Simulation summary

According to DFT-r2SCAN, Ag2AuAsS4 (space group No. 82) has a volume per atom of 22.5 A^3/atom.

At the DFT-r2SCAN level, TaCoP (space group Pnma) shows a MFA critical temperature Tc of 414 K and a TCW of 414 K.

At the DFT-r2SCAN level, Rb2PaU3O12 (space group No. 166) shows a plasma frequency of 0.25 eV, a root mean square (RMS) electron velocity on the Fermi surface of 0.29 ×10⁵ m/s, a product of electrical resistivity ρ and carrier mean free path λ of 243 ×10⁻¹⁶ Ω m², a ħω_p,min of 0.02 eV, a maximum plasma energy ħω_p of 0.31 eV and a ρλ product along the best axis of 162 ×10⁻¹⁶ Ω m².

According to r2SCAN with HSE06 band edges, Ag10Si3S11 (space group No. 2) has a depth of the n-type pinning level below EC of 0.92 eV.